{"formula": "orthorhombic Zn2PtMgLa", "sg": "Imm2, no. 44", "xc": "r2SCAN", "colour parameter L*": 82, "colour parameter a*": -1, "b* value": 8, "C*": 9}
{"formula": "CsB9H14", "sg": "P-1", "xc": "HSE06", "calculated energy band gap [eV]": 4.72}
{"formula": "tetragonal HfAsBi", "sg": "P4/nmm, no. 129", "xc": "LDA", "formation energy from the elements [eV per atom]": -0.24}
{"formula": "orthorhombic BeZn2O3", "sg": "Imm2, no. 44", "case": "point defect Li_Zn, Δμ at the growth limit of lowest defect ΔH_f", "xc": "r²SCAN with HSE06 band edges", "remark": "further charges may be stable", "defect formation energy at the valence band maximum (q = +1) [eV]": 2.03, "defect formation energy at the valence band maximum (q = 0) [eV]": 1.25, "defect formation energy at the valence band maximum (q = -1) [eV]": 2.02}
{"formula": "monoclinic Nb2Sr4O9", "sg": "C2/c, no. 15", "xc": "r2SCAN", "formation energy from the elements [eV per atom]": -3.17}
{"formula": "RbKIn2O2", "sg": "Cm", "xc": "r2SCAN", "conduction-band effective mass at 2° from [10−1] [m_e]": 0.38, "electron effective mass at 20° from the normal to the ab plane [m_e]": 0.48, "effective mass of electrons along the crystallographic b axis [m_e]": 0.61}
{"formula": "cubic MgCa2Ba", "sg": "Fm-3m, no. 225", "xc": "PBEsol", "incompressibility [GPa]": 18}
{"formula": "monoclinic KH4C2PO6", "sg": "P2_1, no. 4", "case": "electron carriers", "xc": "r²SCAN + spin-orbit coupling", "remark": "The electrons are so heavy that they may hop rather than move in bands, which the calculation assumes", "maximum PF/τ at 300 K [×10¹⁰ W/(m K² s)]": 6.0, "maximum PF/τ at 600 K [×10¹⁰ W/(m K² s)]": 4.4, "maximum PF/τ at 900 K [×10¹⁰ W/(m K² s)]": 3.3}
{"formula": "Li2Cr2TiS6", "sg": "C2/m", "xc": "r2SCAN", "⟨q_Bader⟩(Li) [e]": 0.90, "⟨q_Bader⟩(Cr) [e]": 1.41, "⟨q_Bader⟩(Ti) [e]": 1.91, "⟨q_Bader⟩(S) [e]": -1.09}
{"formula": "monoclinic Mg2C2AsP3", "sg": "C2, no. 5", "case": "spin-unpolarized", "xc": "HSE06", "calculated E_g^dir [eV]": 0.31, "mass per unit volume [g/cm³]": 3.26}
{"formula": "monoclinic C15H18O5S2", "sg": "Cc, no. 9", "xc": "r²SCAN+rVV10", "⟨q_Bader⟩(C) [e]": 0.02, "⟨q_Bader⟩(H) [e]": 0.06, "⟨q_Bader⟩(O) [e]": -1.33, "⟨q_Bader⟩(S) [e]": 2.62}
{"formula": "orthorhombic AlSrB3O7", "sg": "Cmme, no. 67", "xc": "r2SCAN", "average second-order on-site IFC of Sr atoms [N/m]": 136, "average second-order on-site IFC of Al atoms [N/m]": 338, "average second-order on-site IFC of B atoms [N/m]": 496, "average second-order on-site IFC of O atoms [N/m]": 376}
{"formula": "trigonal Ag2SrSe2", "sg": "P-3m1, no. 164", "case": "lattice parameters set to SrAg2S2 values", "xc": "r2SCAN", "lowest Γ-point phonon frequency excluding acoustic modes (imaginary reported as negative) [1/cm]": 65.34}
{"formula": "hexagonal Tl3BO3 (thallium(I) orthoborate)", "sg": "P6_3/m, no. 176", "xc": "r²SCAN shifted to the HSE06 gap", "ordinary-ray index of refraction at a wavelength of 589 nm": 2.59, "RI at 589 nm (along c)": 2.47}
{"formula": "K3Al2As3", "sg": "P21/m", "case": "Mg on Al's site, in the growth that favours it most", "xc": "r²SCAN+rVV10 with HSE06 band edges", "remark": "further charges may be stable", "formation energy (E_F = E_g/2) [eV]": 0.05}
{"formula": "TbAsO4", "sg": "I41/amd", "case": "at 300 K", "xc": "r2SCAN", "lattice component of thermal conductivity (κ_l) [W m-1 K-1]": 11, "lattice thermal conductivity κ_l in the absence of isotopic disorder [W m-1 K-1]": 11, "phonon thermal conductivity κ_ph in grains of size 100 nm [W m-1 K-1]": 6.9, "phononic thermal diffusivity [mm²/s]": 4.8, "heat capacity at constant volume (C_v) [MJ/(m³ K)]": 2.31, "heat-capacity-weighted anharmonic linewidth (% of frequency)": 1.3}